Computed values

Calculations on LaRuIrGe2 (I-4m2) with r2SCAN yield a ΔE_hull of 0.0 meV/atom, an E_coh per atom of 5.85 eV atom⁻¹, a density of states at the Fermi level of 0.46 per eV per atom, a bare Sommerfeld coefficient of 5.45 mJ/(mol K²), a crystal density of 10.23 g/cc and a formation energy with SOC of -0.821 eV atom⁻¹. With r2SCAN, we obtain for LaMgAu2Ga (I-4m2) a ΔE_hull of 63 meV/atom, an E_coh per atom of 3.79 eV atom⁻¹, a density of states at the Fermi level of 0.60 per eV per atom, a bare Sommerfeld coefficient of 7.05 mJ/(mol K²), a crystal density of 9.49 g/cc and a formation energy with SOC of -0.749 eV atom⁻¹. With r2SCAN+rVV10, we obtain for Ge2Sb2Se5 (P-3m1) a phonon contribution to the entropy (T = 50 K) of 65.7 J/(mol K), a phonon contribution to the entropy (T = 100 K) of 165.6 J/(mol K), a phonon contribution to the entropy (T = 200 K) of 301.5 J/(mol K), a phonon contribution to the entropy (T = 298 K) of 387.0 J/(mol K), a phonon contribution to the entropy (T = 600 K) of 541.8 J/(mol K) and a phonon contribution to the entropy (T = 1000 K) of 655.2 J/(mol K). Calculations on SrRh4B4 (P4_2/n) with r2SCAN yield a ΔE_hull of 8 meV/atom, an E_coh per atom of 5.92 eV atom⁻¹, a density of states at the Fermi level of 0.45 per eV per atom, a bare Sommerfeld coefficient of 9.63 mJ/(mol K²) and a crystal density of 7.87 g/cc. Calculations on SmRu2Si2 (I4/mmm) with r2SCAN yield a ΔE_hull of 0.0 meV/atom, a density of states at the Fermi level of 0.42 per eV per atom, a bare Sommerfeld coefficient of 4.95 mJ/(mol K²) and a crystal density of 8.01 g/cc. With PET-MAD, harmonic, at constant volume, on a structure that the potential relaxed and DFT didn't, we obtain for SrRu2S5 (Cmc2_1) a harmonic phonon heat capacity at 298 K calculated with a machine-learned potential of 175.2 J/(mol K). With r2SCAN, we obtain for Rb2Ni2ZrSe4 (P-1) a ΔE_hull of 55 meV/atom, an E_coh per atom of 4.05 eV atom⁻¹, a density of states at the Fermi level of 0.05 per eV per atom, a bare Sommerfeld coefficient of 0.99 mJ/(mol K²) and a crystal density of 5.30 g/cc. With r2SCAN+rVV10, we obtain for BaGaN (Pmma) a ΔE_hull of 38 meV/atom, an E_coh per atom of 4.05 eV atom⁻¹, a density of states at the Fermi level of 0.16 per eV per atom, a bare Sommerfeld coefficient of 1.11 mJ/(mol K²) and a crystal density of 5.41 g/cc. Calculations on glassy (HfO2)0.663(ZrO2)0.284(Y2O3)0.053 with r2SCAN+rVV10 (remark: a learned potential made the glass) yield a vibrational entropy (300 K) of 2.43 k_B per atom and a zero-point energy (ZPE) of 66.7 meV/atom. Calculations on Y2RhIrGa (Imm2) with r2SCAN yield a ΔE_hull of 0.0 meV/atom, an E_coh per atom of 5.67 eV atom⁻¹, a density of states at the Fermi level of 0.50 per eV per atom, a bare Sommerfeld coefficient of 5.95 mJ/(mol K²), a crystal density of 9.00 g/cc and a formation energy with SOC of -0.930 eV atom⁻¹. With r2SCAN, we obtain for NiV2S4 (C2/m) a ΔE_hull of 10 meV/atom, an E_coh per atom of 4.71 eV atom⁻¹, a density of states at the Fermi level of 0.22 per eV per atom, a bare Sommerfeld coefficient of 3.57 mJ/(mol K²) and a crystal density of 4.26 g/cc. Calculations on MgHfRuPt (F-43m) with r2SCAN yield a ΔE_hull of 69 meV/atom, an E_coh per atom of 5.83 eV atom⁻¹, a density of states at the Fermi level of 0.10 per eV per atom, a bare Sommerfeld coefficient of 0.92 mJ/(mol K²), a crystal density of 12.81 g/cc and a formation energy with SOC of -0.817 eV atom⁻¹. Calculations on the (001) surface of Hf2Mo2C3 (C2/m) (15.6 Å film) with PBEsol+DMFT yield a Sommerfeld parameter γ of 9.163 mJ/(mol K²). With PBEsol+DMFT, we obtain for NbMo2 (Fmmm) a Sommerfeld parameter γ of 4.050 mJ/(mol K²). Calculations on La3IrGa3Sn2 (P-62m) with r2SCAN yield a ΔE_hull of 81 meV/atom, an E_coh per atom of 4.54 eV atom⁻¹, a density of states at the Fermi level of 0.38 per eV per atom, a bare Sommerfeld coefficient of 8.01 mJ/(mol K²), a crystal density of 7.85 g/cc and a formation energy with SOC of -0.770 eV atom⁻¹. With PBEsol+DMFT, we obtain for CaIrRuGe2 (I-4m2) a Sommerfeld parameter γ of 6.515 mJ/(mol K²). Calculations on TbIr2B2 (Fddd) with r2SCAN (remark: 4f levels left out) yield a ΔE_hull of 0.0 meV/atom, a density of states at the Fermi level of 0.41 per eV per atom, a bare Sommerfeld coefficient of 4.85 mJ/(mol K²), a crystal density of 12.88 g/cc and a formation energy with SOC of -0.838 eV atom⁻¹. Calculations on BaGa2Sn4 (Cmmm) with r2SCAN yield a ΔE_hull of 136 meV/atom, an E_coh per atom of 3.16 eV atom⁻¹, a density of states at the Fermi level of 0.44 per eV per atom, a bare Sommerfeld coefficient of 7.21 mJ/(mol K²), a crystal density of 6.43 g/cc and a formation energy with SOC of -0.194 eV atom⁻¹. With r2SCAN, we obtain for PtAl alloyed with In at 3 of 12 Al positions a relative volume of formation of -8.80 %, a heat of formation (ΔH_form) of -0.938 eV/atom and an E(compound) − E(competing phases) of 0.044 eV/atom. Calculations on doubly substituted Cu10Sn3 (Cu → Ni at 4 of 20 Cu sites, Sn → Sb at 2 of 6 Sn sites) with r2SCAN yield a relative volume of formation of -11.23 %, a heat of formation (ΔH_form) of -0.0192 eV/atom and an E(compound) − E(competing phases) of 0.0703 eV/atom. Calculations on Y3Bi2Se (P-3m1) with r2SCAN+rVV10 yield a ΔE_hull of 18 meV/atom, an E_coh per atom of 4.89 eV atom⁻¹, a density of states at the Fermi level of 0.28 per eV per atom, a bare Sommerfeld coefficient of 4.02 mJ/(mol K²), a crystal density of 7.40 g/cc and a formation energy with SOC of -1.407 eV atom⁻¹. With PBEsol+DMFT, we obtain for MgCo2BiO6 (R3) a Sommerfeld parameter γ of 14.88 mJ/(mol K²). With r2SCAN, we obtain for thenardite-type cadmium orthosilicate (Cd2SiO4) a phonon contribution to the entropy (T = 50 K) of 14.0 J/(mol K), a phonon contribution to the entropy (T = 100 K) of 44.8 J/(mol K), a phonon contribution to the entropy (T = 200 K) of 103.6 J/(mol K), a phonon contribution to the entropy (T = 298 K) of 150.5 J/(mol K), a phonon contribution to the entropy (T = 600 K) of 252.7 J/(mol K) and a phonon contribution to the entropy (T = 1000 K) of 336.0 J/(mol K). With PBEsol+DMFT, we obtain for a W2NiP3(100) slab (C2/m) (12.1-Å-thick slab) (remark: doubtful: the k-mesh, or the interpolation on it, may be too coarse) a Sommerfeld parameter γ of 10.578 mJ/(mol K²).